optB86b-vdW gives Ge₂Te₃ (space group R-3m, No. 166) an energy cost of exfoliation per unit area (ΔE_exf) of 26.5 meV/Å^2.